Computed values

| Crystal | Space group | Case | Method | Remark | Result |
|---|---|---|---|---|---|
| SrPt$_3$Ga$_2$ | P6/mmm | neutral vacant gallium site, 36 atoms per supercell, pure elements as reference | MACE-MPA-0 (machine-learned potential) | - | E$_{form}$ 1.6 eV |
| ZrTaMn$_2$Ir$_2$Al$_2$ | P$\bar{4}$m2 | - | r2SCAN + SOC | - | MAE density -5.81 MJ/m³; magnetocrystalline anisotropy energy -2.2 meV per magnetic atom |
| CuAuSe$_2$S$_2$ | P2$_1$/m | - | r2SCAN | without LO-TO splitting | highest phonon wavenumber at q = 0 (without LO–TO splitting) 339 cm⁻¹ |
| NbCoB$_3$ | Cmcm | - | r2SCAN | - | Nb 4d PDOS at E$_F$ (states/eV/Nb atom) 0.44; Co 3d PDOS at E$_F$ (states/eV/Co atom) 0.63; B 2p PDOS at E$_F$ (states/eV/B atom) 0.071 |
| BiGaCl$_4$ | C2/c | - | HSE06 | - | calculated energy gap 3.5 eV |
| Mg2CdSn3O6 | Cm | neutral O vacancy (site 3 of 3), 48-atom cell, from the pure elements | MS0 | doubtful: it includes the strain energy of another functional's geometry | E$_{form}$ 4.4 eV |
| YAsSe | Pnma | As–Y antisite pair, charge: 0 | r2SCAN | - | ΔE for site exchange of a nearby atom pair 4.47 eV |
| PbSnSe2 | P4/mmm | +0.8% biaxial strain in the (001) plane | LDA | - | ΔE vs. the undeformed cell 1.534 meV per atom; mean in-plane stress (negative in compression) 1.252 GPa |
| ZnSnAsP | I2$_1$2$_1$2$_1$ | substitutional oxygen on the arsenic site | r2SCAN with HSE06 band edges | - | zero-phonon line for electron capture in charge state 0 0.61 eV; E$_{rel}$ (e⁻ capture at q = 0) 0.64 eV; avg. phonon energy (e⁻ capture at q = 0) 16 meV; Huang–Rhys factor (lower bound) for electron capture in the 0 charge state 40.6; classical barrier for nonradiative electron capture in the 0 charge state 0.00 eV |
| C$_{12}$H$_{12}$Cl$_6$Cu$_2$Zr | P2$_1$/m | - | r2SCAN+rVV10 | - | m$_e$* along a 1.7 m₀ |
| Ca2P2O7 | C2/m | - | r2SCAN | - | incompressibility 99 GPa |
| B8 BaO | - | - | rigid-ion Morse (force field) | - | min. optical phonon freq. at Γ (imag. as negative) 85.11 cm⁻¹ |
| AgAuF$_2$ | R$\bar{3}$m | - | r2SCAN | - | nearest-neighbour bond length d(Au–F) 2.06 Å; nearest-neighbour bond length d(Ag–F) 2.43 Å |
| Hf$_2$CrN$_3$ | Immm | neutral interstitial hydrogen, 30-atom host supercell | PBEsol | - | N(E) within ~0.4 eV of E$_F$ 0.319 states/eV per atom; spin polarization P close to the Fermi level -13.05 %; cell spin magnetic moment 11.4 Bohr magnetons; largest on-site spin moment 2.228 Bohr magnetons |
| K$_3$VO$_3$S | P2$_1$/m | substitutional fluorine on the sulfur site, at the defect's most favorable μ limit | r2SCAN with HSE06 band edges | - | defect formation energy E^f for a mid-gap Fermi level 0.58 eV |
| C$_{20}$H$_{32}$MnN$_6$O$_{12}$ | P$\bar{1}$ | - | r2SCAN+rVV10 | - | effective mass of electrons 18.00 m₀ |